First-principles data

Within r²SCAN+U+rVV10, KAgCrBr6 (space group P312, trigonal) is found to have an energy above hull of 81 meV/atom, a states at Fermi level of 0.81 per eV per atom, an unenhanced Sommerfeld coefficient of 17.28 mJ/(mol K²) and a density of 4.06 g/cm³.